- gadolinium oxide hydroxide (space group Pnma, #62): DFT-r2SCAN volume of the unit cell 162.7 Å³, number of formula units Z 4
- lutetium rhodium boride (Lu₂Rh₉B₆) (space group P6/mmm, #191): DFT-r2SCAN unit-cell volume (Z = 1) 226.3 Å³
- Zn2WO5 (space group C2): DFT-r2SCAN cell volume V (Z = 20) 1806 Å³
- cubic perovskite potassium germanium triiodide: PET-OMAD-S (machine-learned potential) unit cell volume 194.7 Å³, number of formula units Z 1
- rubidium indium scandium sulfide (Rb₂InScS₄) (space group P2/m, #10): DFT-PBEsol unit cell volume (8 atoms) 194.0 Å³
- tungsten silicide (W₃Si₄) (space group I4/mmm, #139): DFT-r2SCAN unit cell volume 192.4 Å³, number of formula units Z 2, volume per atom 13.74 Å³
- scandium gallium oxide (ScGaO₃) (space group P6₃cm, #185): DFT-r2SCAN unit cell volume 326.0 Å³, number of formula units Z 6
- intermetallic CrSn₃ (space group I4/mmm, #139): DFT-PBEsol cell volume (Z = 4) 366.1 Å³
- intermetallic KAuSn (space group P6₃/mmc, #194): DFT-PBE conventional cell volume 202.7 Å³, number of formula units Z 2
- HfCd₃Ag₈Ge₄Te₁₂Se₄ (space group Cm, #8): r2SCAN+rVV10 unit cell volume 1946 Å³, number of atoms in the cell 64
- CSi₉ (space group R3m, #160): DFT-PBE cell volume V (hexagonal axes) 553.7 Å³, number of formula units Z 3
- intermetallic NiZn₂Al₆ (space group P6̄2m, #189): MACE-MPA-0 (machine-learned potential) unit cell volume 137.4 Å³, number of formula units Z 1, volume per atom 15.26 Å³
- thallium mercury selenide (Tl₂Hg₃Se₄) (space group C2/c, #15): HSE06+D3 unit cell volume 957.2 Å³, number of formula units Z 4
- intermetallic Sc₃RuCoGa₄ (space group P6̄, #174): SevenNet-l3i5 (machine-learned potential) cell volume 149.0 Å³, number of atoms in the cell 9
- wurtzite BeTe (space group P63mc): DFT-r2SCAN cell volume V (Z = 2) 90.60 Å³
- intermetallic TiCuAl₂ (space group Fm3̄m, #225): DFT-PBEsol unit-cell volume 230.3 Å³, number of formula units Z 4
- RbClF6 (space group R-3m): PET-MAD-S 1.6 (machine-learned potential) volume of the unit cell (hexagonal axes) 372.3 Å³, number of formula units Z 3, volume per atom 15.51 Å³
- copper tin oxide (Cu₃Sn₂O₅) (space group C2/m, #12): r2SCAN+rVV10 volume of the unit cell 470.0 Å³, number of formula units Z 4, volume per atom 11.75 Å³
- yttrium copper sulfide (YCuS₂) (space group Pnma, #62): DFT-PBEsol unit cell volume (16 atoms) 319.6 Å³
- RbCsPtF6 (space group P312): DFT-HSE06 volume of the unit cell (Z = 1) 208.8 Å³
- intermetallic FeCoPt₅ (space group R3m, #160): DFT-PBEsol volume of the unit cell (hexagonal axes) 295.7 Å³, number of formula units Z 3
- SnCdPbMgTe₄ (space group P2/m, #10): DFT-PBEsol volume of the unit cell (Z = 1) 235.4 Å³, volume per atom 29.42 Å³
- GeSi₅C₅Sn (space group P3, #143): PET-OMat-S (machine-learned potential) conventional cell volume (12 atoms) 153.9 Å³, volume per atom 12.83 Å³
- Ge₂Bi₂TeSe₅ (space group Cm, #8): rVV10 conventional cell volume 597.8 Å³, number of formula units Z 2, volume per atom 29.89 Å³
- CuBaSeF (space group P4/nmm, #129): optB88-vdW volume of the unit cell (Z = 2) 164.6 Å³
- AcCu2Al5 (space group Immm): DFT-r2SCAN conventional cell volume 290.9 Å³, number of atoms in the cell 16, volume per atom 18.18 Å³
- mercury gold indium selenide (Hg₇AuIn₃₂Se₂₄) (space group P1, #1): r2SCAN+rVV10 unit-cell volume (64 atoms) 1802 Å³
- zinc hafnium titanium oxide (Zn₁₆Hf₇TiO₃₂) (space group C2/m, #12): r2SCANh cell volume V 1400 Å³, number of formula units Z 2
- ordered Zr₀.₇₅Ti₀.₂₅Se₂ (space group R3̄m, #166): rVV10 unit cell volume (hexagonal axes, 36 atoms) 932.4 Å³
- intermetallic Zr₅CoZn₄ (space group P4/mmm, #123): DFT-r2SCAN conventional cell volume (Z = 1) 180.0 Å³
- iridarsenite (iridium diarsenide): OFR2 unit cell volume (12 atoms) 209.6 Å³, volume per atom 17.47 Å³
- CsCl-type HfRh: DFT-r2SCAN unit cell volume (2 atoms) 34.25 Å³